Computed values

When Y₅Rh₂In₄(100) [Pbam] (Y-terminated, with In beneath) is calculated with r2SCAN, the tensile surface stress averaged over directions is 0.6 N/m.
We ran r2SCAN + SOC on Ti2MnRu [Fm-3m] and found that its orbital moments (spins along a, Ti) is -0.012 μB, its orbital moments (spins along a, Mn) is 0.024 μB and its orbital moments (spins along a, Ru) is 0.013 μB.
We ran r2SCAN+rVV10 on Po₃Se₄ [P3₁21] and found that its formation energy is -0.06 eV per atom.
When magnesium silicon nitride [Pna2₁] (temperature: 300) is calculated with Boltzmann equation in PET-MAD, on a structure that the potential relaxed and DFT didn't, the share of the lattice thermal conductivity that is tunnelling between modes at 300 K by the Boltzmann equation in a learned potential is 0.69 %, the share of the heat-carrying phonons' scattering that is by four-phonon collisions at 300 K by the Boltzmann equation in a learned potential is 2.2 %, the free path beyond which half of the heat is carried at 300 K by the Boltzmann equation in a learned potential is 178.5 nm, the lattice thermal conductivity along a at 300 K by the Boltzmann equation in a learned potential is 46.47 W/(m K), the lattice thermal conductivity along b at 300 K by the Boltzmann equation in a learned potential is 49.62 W/(m K) and the lattice thermal conductivity along c at 300 K by the Boltzmann equation in a learned potential is 49.44 W/(m K).
When YPd2P2 [I4/mmm] is calculated with r2SCAN, the plasma frequency is 4.48 eV, the rms Fermi velocity is 7.31 ×10⁵ m/s, the resistivity times mean free path is 18.1 ×10⁻¹⁶ Ω m², the lowest plasma frequency is 4.27 eV, the highest plasma frequency is 4.87 eV and the resistivity times mean free path along best axis is 16.3 ×10⁻¹⁶ Ω m².
We ran r2SCAN on ordered CaGa₁.₅Al₂.₅ [Ibam] and found that its unscreened plasma energy of free electrons is 3.92 eV, its least unscreened plasma energy over polarisations is 2.62 eV, its lowest plasmon is 13.56 eV, its sunlight absorbed by an opaque piece is 40 %, its daylight through a 10 nm film is 13 % and its width of hyperbolic range is 0.00 eV.
When Cd5OS4 [I-4m2] is calculated with G0W0@HSE06, the least direct gap by G0W0 from HSE06 is 2.30 eV and the excess of the least direct gap over the band gap by G0W0 from HSE06 is 0.00 eV.
We ran r2SCAN on YAgSe₂ [P2₁2₁2₁] and found that its r2SCAN gap without the coupling is 1.57 eV.